Cu₂IrO₅ (C2/c) by r2SCAN (remark: may be too low, without LO-TO splitting) → upper limit of the phonon spectrum 703 cm-1
Mn₂Ti₃O₈ (C2/m) by r2SCAN+U → upper limit of the phonon spectrum 730 cm-1, maximum ω_LO(Γ) 722 cm-1, DOS-weighted average phonon frequency ω_av 365 cm-1, first-moment Debye temperature 700 K, largest frequency gap in the phonon band structure 0 cm-1, zero-point vibrational energy 67.8 meV atom⁻¹
K2Mn3Te4 (Ibam) by r2SCAN+rVV10 → upper limit of the phonon spectrum 227 cm-1, maximum ω_LO(Γ) 227 cm-1, DOS-weighted average phonon frequency ω_av 114 cm-1, first-moment Debye temperature 218 K, largest frequency gap in the phonon band structure 28 cm-1, zero-point vibrational energy 21.1 meV atom⁻¹
Sr2SnSe3F2 (Pnma) by r2SCAN → upper limit of the phonon spectrum 341 cm-1, DOS-weighted average phonon frequency ω_av 152 cm-1, first-moment Debye temperature 292 K, largest frequency gap in the phonon band structure 10 cm-1, zero-point vibrational energy 28.3 meV atom⁻¹, specific heat at constant volume at 298 K 0.332 kJ/(kg K)
BaPd(SO₄)₂ (C2/m) by r2SCAN → upper limit of the phonon spectrum 1288 cm-1, maximum ω_LO(Γ) 1288 cm-1, DOS-weighted average phonon frequency ω_av 472 cm-1, first-moment Debye temperature 906 K, largest frequency gap in the phonon band structure 245 cm-1, zero-point vibrational energy 87.8 meV atom⁻¹
Pb₂Ti₄O₉F₂ (C2/m) by r2SCAN → upper limit of the phonon spectrum 941 cm-1, maximum ω_LO(Γ) 941 cm-1, DOS-weighted average phonon frequency ω_av 329 cm-1, first-moment Debye temperature 631 K, largest frequency gap in the phonon band structure 0 cm-1, zero-point vibrational energy 61.2 meV atom⁻¹
KBBF (R32) by r2SCAN → upper limit of the phonon spectrum 1424 cm-1, maximum ω_LO(Γ) 1412 cm-1, DOS-weighted average phonon frequency ω_av 527 cm-1, first-moment Debye temperature 1011 K, largest frequency gap in the phonon band structure 240 cm-1, zero-point vibrational energy 98.1 meV atom⁻¹
Y₂Te₂Se (Ibam) by r2SCAN+rVV10 (remark: has imaginary modes; may be too low, without LO-TO splitting) → upper limit of the phonon spectrum 236 cm-1